Calculated properties

* tetragonal Sr2RuO5 (No. 124): DFT (r2SCAN) average volume per atom 14.9 Å³ per atom
* orthorhombic SrYCuTe2Se (No. 63), conduction electrons: HSE06+SOC thermopower at 300 K for a doping level of 1e+18 cm⁻³ -402 uV/K, thermopower at 300 K for a doping level of 1e+19 cm⁻³ -212 uV/K, thermopower at 300 K for a doping level of 1e+20 cm⁻³ -68 uV/K
* cubic SmBi (No. 225): hybrid DFT (HSE06) (remark: 4f levels left out) calculated bandgap energy 0.00 eV
* Cs2NbF7 (C2/c): DFT (r2SCAN) formation energy relative to the convex hull 21 meV atom⁻¹, cohesive energy per atom 4.75 eV/atom, ρ 4.36 g/cm^3
* CoSbS4 (C2/m): rVV10 lowest q = 0 optical phonon frequency ν_opt (minus sign if imaginary) 118.1 cm-1
* cubic LiPtGa2 (No. 225): PBEsol+SOC superconducting gap Δ 0.066 meV, λL 36 nm, ξ 2200 nm, renormalized Sommerfeld coefficient γ0(1 + λep) 3.1 mJ/(K² mol of formula units), N(EF) for both spins 0.23 per eV per atom, plasma frequency 6.6 eV
* orthorhombic GaAl14Ge (No. 38): DFT (r2SCAN) ε2^inter(0.5 eV) 277, ε2^inter(0.75 eV) 162, ε2^inter(1 eV) 98, ε2^inter(1.25 eV) 71, ε2^inter(1.5 eV) 47, ε2^inter(2 eV) 20
* tetragonal Ca4SnS5 (No. 79), holes: HSE06+SOC thermopower at 900 K for a doping level of 1e+18 cm⁻³ 672 uV/K, thermopower at 900 K for a doping level of 1e+19 cm⁻³ 474 uV/K, thermopower at 900 K for a doping level of 1e+20 cm⁻³ 274 uV/K, thermopower at 900 K for a doping level of 1e+21 cm⁻³ 61 uV/K